DFT results

According to DFT-HSE06, V(Sr)-Mg(Ti) in tetragonal strontium titanium oxide (I4/mcm, No. 140) (remark: sensitive to the host's soft mode; the perfect host can distort, which the reference lacks; the host may rearrange around Mg_Ti–v_Sr(0); Mg_Ti–v_Sr(-4) may not be converged) has a charge-state transition level (0/−4) referenced to the VBM of 0.85 eV.
According to DFT-HSE06, La on Hg's site in HgCd3Se4 (P-43m) (remark: further charges may be stable) has a charge-state transition level (+1/0) referenced to the VBM of 1.07 eV and a donor ionization energy (+1/0) of 0.00 eV.
According to DD-RSH-CAM, the Hᵢ defect in BCuSe₂ (Pna2₁, No. 33) has a charge-state transition level (+1/−1) referenced to the VBM of 0.62 eV and a charge-state transition level (+1/−1) under the CBM of 2.25 eV.
At the DFT-r2SCAN level, the Ptᵢ defect in amorphous N₅₇.₁₄Si₄₂.₈₆ (site-to-site average) (remark: the same calculation in HSE06 failed its lab check in oxides; a learned potential made the glass) shows a charge-state transition level (+2/+1) referenced to the VBM of 0.16 eV, a charge-state transition level (+1/0) referenced to the VBM of 0.28 eV, an acceptor ionization energy (0/−1) of 2.72 eV and a charge-state transition level (+2/0) referenced to the VBM of 0.22 eV.
According to DFT-HSE06, H on O's site in amorphous ZnSnO3 (mean over sites) (remark: this method failed its lab check; a learned potential made the glass; only 2 of 6 sites gave a value) has a charge-state transition level (+1/0) referenced to the VBM of 3.04 eV, a donor ionization energy (+1/0) of -0.62 eV, an acceptor ionization energy (0/−1) of 2.08 eV and a charge-state transition level (0/−1) under the CBM of 0.34 eV.
At the r²SCAN with HSE06 band edges level, the S(Zn) defect in BeS₄Zn₃ (I4̄2m, No. 121) (4d site at (0, 0.5, 0.25)) shows a charge-state transition level (+2/+1) referenced to the VBM of 0.13 eV, a charge-state transition level (+2/+1) under the CBM of 3.87 eV, a charge-state transition level (+1/0) referenced to the VBM of 0.89 eV, a donor ionization energy (+1/0) of 3.11 eV, an acceptor ionization energy (0/−1) of 2.16 eV and a charge-state transition level (0/−1) under the CBM of 1.84 eV.
According to DFT-HSE06, the N(O) defect in C₄H₁₂CaO₁₀ (P1̄, No. 2) (Wyckoff position 2i (0.18, 0.52, 0.41)) (remark: further charges may be stable) has a charge-state transition level (+1/−1) referenced to the VBM of 2.47 eV and a charge-state transition level (+1/−1) under the CBM of 3.66 eV.
At the r²SCAN with HSE06 band edges level, the Si(Mg) defect in Ca₄MgN₆Si₂ (Fddd, No. 70) (remark: further charges may be stable) shows a charge-state transition level (+2/0) referenced to the VBM of 2.39 eV, a charge-state transition level (+2/0) under the CBM of 1.26 eV, an acceptor ionization energy (0/−1) of 2.95 eV, a charge-state transition level (0/−1) under the CBM of 0.69 eV, a charge-state transition level (−1/−2) referenced to the VBM of 3.31 eV and a charge-state transition level (−1/−2) under the CBM of 0.33 eV.
At the PBE0 level, Ti(Hf)-P(Si) in hafnium orthosilicate (I4₁/amd, No. 141) (remark: P_Si–Ti_Hf(-5) may not be converged) shows a charge-state transition level (−3/−5) referenced to the VBM of 7.33 eV.
At the DFT-r2SCAN level, the F(O) defect in amorphous O₄₅.₄₅Hf₁₈.₁₈Si₁₈.₁₈N₁₈.₁₈ (site-to-site average) (remark: the same calculation in HSE06 failed its lab check in oxides; a learned potential made the glass) shows a charge-state transition level (+1/0) referenced to the VBM of 3.10 eV, an acceptor ionization energy (0/−1) of 2.64 eV and a charge-state transition level (+1/−1) referenced to the VBM of 2.87 eV.
At the r²SCAN with HSE06 band edges level, C on Al's site in rhombohedral Al4C3 (R-3m) (site 6c at 0 0 0.13) shows a charge-state transition level (+1/0) referenced to the VBM of 1.93 eV and a donor ionization energy (+1/0) of 0.23 eV.
At the DFT-HSE06 level, the Se(Cd) defect in CdMgSe₂ (P3m1, No. 156) (remark: further charges may be stable) shows a charge-state transition level (+2/+1) referenced to the VBM of 0.33 eV, a charge-state transition level (+2/+1) under the CBM of 2.04 eV, a charge-state transition level (+1/0) referenced to the VBM of 0.67 eV, a donor ionization energy (+1/0) of 1.69 eV, a charge-state transition level (0/−2) referenced to the VBM of 1.88 eV and a charge-state transition level (0/−2) under the CBM of 0.48 eV.
According to DFT-HSE06, the Cl(O) defect in Al₄O₈Ti (C2/m, No. 12) (Wyckoff position 4i (0.44, 0, 0.08)) (remark: further charges may be stable) has a charge-state transition level (+1/0) referenced to the VBM of 3.38 eV and a donor ionization energy (+1/0) of 0.79 eV.
According to r²SCAN with HSE06 band edges, interstitial O in Mg4Nb2O9 (P-3c1) has a charge-state transition level (+3/+2) referenced to the VBM of 0.35 eV, a charge-state transition level (+3/+2) under the CBM of 4.92 eV, a charge-state transition level (+2/+1) referenced to the VBM of 0.45 eV, a charge-state transition level (+2/+1) under the CBM of 4.82 eV, a charge-state transition level (+1/0) referenced to the VBM of 1.17 eV and a donor ionization energy (+1/0) of 4.10 eV.
At the r²SCAN+rVV10 with HSE06 band edges level, interstitial Mo in WMoS4 (P-6m2) (remark: further charges may be stable) shows a charge-state transition level (+3/+2) referenced to the VBM of 0.48 eV and a charge-state transition level (+3/+2) under the CBM of 0.89 eV.
At the DFT-r2SCAN level, the Cl(O) defect in amorphous O₆₀Ga₄₀ (site-to-site average) (remark: the same calculation in HSE06 failed its lab check; a learned potential made the glass) shows a charge-state transition level (+1/−1) referenced to the VBM of 2.99 eV.
According to r²SCAN with HSE06 band edges, the F(Se) defect in Cu₂MgSSe₃Si (Cm, No. 8) (Wyckoff site 4b, x = 0.12, y = 0.23, z = 0.74) has a charge-state transition level (+1/−1) referenced to the VBM of 1.42 eV and a charge-state transition level (+1/−1) under the CBM of 0.80 eV.
At the DFT-r2SCAN level, the Br(O) defect in amorphous O₆₀Sc₄₀ (site-to-site average) (remark: the same calculation in HSE06 failed its lab check; a learned potential made the glass) shows a charge-state transition level (+1/0) referenced to the VBM of 3.81 eV and an acceptor ionization energy (0/−1) of 4.16 eV.
According to DFT-HSE06, the Sr(Rb) defect in BaO₉RbScSi₃ (P2₁/c, No. 14) (remark: further charges may be stable) has a charge-state transition level (+1/0) referenced to the VBM of 5.84 eV and a donor ionization energy (+1/0) of 0.67 eV.
According to r²SCAN+rVV10 with HSE06 band edges, the Hᵢ defect in AsInS₃ (Cmc2₁, No. 36) has a charge-state transition level (+1/−1) referenced to the VBM of 0.95 eV and a charge-state transition level (+1/−1) under the CBM of 0.55 eV.
At the r²SCAN+rVV10 with HSE06 band edges level, the Fe(Sc) defect in CF₂Sc₂ (P3̄m1, No. 164) (remark: further charges may be stable) shows a charge-state transition level (+2/+1) referenced to the VBM of 0.33 eV, a charge-state transition level (+2/+1) under the CBM of 1.52 eV, a charge-state transition level (+1/0) referenced to the VBM of 0.52 eV, a donor ionization energy (+1/0) of 1.33 eV, an acceptor ionization energy (0/−1) of 1.12 eV and a charge-state transition level (0/−1) under the CBM of 0.73 eV.
At the DFT-HSE06 level, Nd on Ba's site in BaMgAsF (P4/nmm) (remark: further charges may be stable; 4f levels left out) shows a charge-state transition level (+1/0) referenced to the VBM of 2.17 eV and a donor ionization energy (+1/0) of 0.03 eV.
At the r²SCAN with HSE06 band edges level, the V(S) defect in AgCdCuS₄Si (I4̄, No. 82) shows a charge-state transition level (+2/0) referenced to the VBM of 0.39 eV, a charge-state transition level (+2/0) under the CBM of 1.72 eV, an acceptor ionization energy (0/−1) of 1.93 eV and a charge-state transition level (0/−1) under the CBM of 0.18 eV.
According to PBE0, the La(Hf) defect in hafnium dioxide (Pca2₁, No. 29) (remark: the host may rearrange around La_Hf(+1)) has a charge-state transition level (+1/0) referenced to the VBM of 0.97 eV.